We ran DD-RSH-CAM on interstitial H in Sr3BN3 (P4/mmm) and found that its transition level below conduction band (+1/0) is 0.01 eV.
When a native N interstitial in monoclinic Al7N8Y (Cm) is calculated with r²SCAN with HSE06 band edges, the transition level below conduction band (+3/+2) is 4.48 eV, the transition level above valence band (0/-1) is 2.46 eV, the transition level below conduction band (0/-1) is 2.06 eV, the transition level above valence band (-1/-3) is 4.38 eV and the transition level below conduction band (-1/-3) is 0.15 eV.
When a Fe dopant on an Al site in non-crystalline Al50N50 (site average) is calculated with DFT-HSE06 (remark: this method failed its lab check in oxides; a learned potential made the glass), the transition level below conduction band (+1/0) is 2.98 eV, the transition level above valence band (0/-1) is 2.07 eV and the transition level below conduction band (0/-1) is 1.44 eV.
We ran r²SCAN with HSE06 band edges on a Ni dopant on a Ga site in orthorhombic BaGa4O7 (Pmn21) (at (0.25, 0.19, 0.48) on the 4b Wyckoff position) and found that its transition level below conduction band (+3/+1) is 4.49 eV, its transition level above valence band (+1/0) is 0.95 eV, its transition level below conduction band (+1/0) is 3.63 eV, its transition level above valence band (0/-1) is 2.72 eV and its transition level below conduction band (0/-1) is 1.86 eV.
When a native O interstitial in cristobalite-type AsBO4 (I-4) is calculated with r²SCAN with HSE06 band edges, the transition level below conduction band (+3/+2) is 6.38 eV, the transition level above valence band (+2/+1) is 0.92 eV, the transition level below conduction band (+2/+1) is 5.94 eV, the transition level above valence band (+1/0) is 2.11 eV and the transition level below conduction band (+1/0) is 4.75 eV.
When a native Ta interstitial in tetragonal AlO4Ta (I41md) is calculated with r²SCAN with HSE06 band edges (remark: further charges may be stable), the transition level below conduction band (+5/+4) is 1.08 eV, the transition level above valence band (+4/+2) is 3.39 eV, the transition level below conduction band (+4/+2) is 0.89 eV, the transition level above valence band (+2/+1) is 3.50 eV and the transition level below conduction band (+2/+1) is 0.78 eV.
When a vacant Ca site in monoclinic ordered CaHf0.5Zr0.5O3 (P21/c) is calculated with r²SCAN with HSE06 band edges (remark: further charges may be stable), the transition level below conduction band (+3/+2) is 5.17 eV, the transition level above valence band (+2/-1) is 1.13 eV, the transition level below conduction band (+2/-1) is 4.72 eV, the transition level above valence band (-1/-2) is 1.30 eV and the transition level below conduction band (-1/-2) is 4.56 eV.
When Co on Li's site in Li5TaO5 (C2/m) (site 4i at 0.29 0 0.15) is calculated with r²SCAN with HSE06 band edges, the transition level below conduction band (+4/+3) is 4.96 eV, the transition level above valence band (+3/+2) is 0.95 eV, the transition level below conduction band (+3/+2) is 4.42 eV, the transition level above valence band (+2/+1) is 2.02 eV and the transition level below conduction band (+2/+1) is 3.34 eV.
We ran r²SCAN with HSE06 band edges on C on O's site in MgTe2O5 (Pbcn) (site 4c at 0 0.44 0.25) (remark: further charges may be stable) and found that its transition level below conduction band (+4/+2) is 3.06 eV, its transition level above valence band (+2/-1) is 1.18 eV, its transition level below conduction band (+2/-1) is 2.19 eV, its transition level above valence band (-1/-2) is 1.34 eV and its transition level below conduction band (-1/-2) is 2.03 eV.
We ran r²SCAN with HSE06 band edges on a native O interstitial in monoclinic B6F2O11Sr3 (P21) and found that its transition level below conduction band (+2/+1) is 7.16 eV, its transition level above valence band (+1/0) is 1.27 eV, its transition level below conduction band (+1/0) is 5.97 eV, its transition level above valence band (0/-1) is 2.21 eV and its transition level below conduction band (0/-1) is 5.03 eV.
When a vacant Mg site in rhombohedral Ga2MgS2Se2 (R-3m) is calculated with DFT-HSE06, the transition level below conduction band (+2/0) is 1.64 eV, the transition level above valence band (0/-2) is 1.30 eV and the transition level below conduction band (0/-2) is 1.08 eV.
We ran r²SCAN with HSE06 band edges on a Ta dopant on a Si site in 3C-CSi (remark: further charges may be stable) and found that its transition level below conduction band (+1/0) is 0.04 eV.